{"compound": "PdNa2O2", "space_group": "#71", "system": "O_{i}, in the growth that favours it most", "method": "r²SCAN with HSE06 band edges", "remark": "further charges may be stable", "defect formation energy E^f for a mid-gap Fermi level [eV]": 0.84}
{"compound": "BiPtSe", "space_group": "P213", "method": "r2SCAN meta-GGA", "√⟨u²⟩ per Cartesian component for Bi at 298 K [Å]": 0.086, "√⟨u²⟩ per Cartesian component for Pt at 298 K [Å]": 0.086, "√⟨u²⟩ per Cartesian component for Se at 298 K [Å]": 0.091}